Pt2RuV2 (space group #12)
functional: r²SCAN
unsigned on-site spin magnetic moment (V, w/ SOC): 1.09 μB
unsigned on-site spin magnetic moment (Ru, w/ SOC): 0.43 μB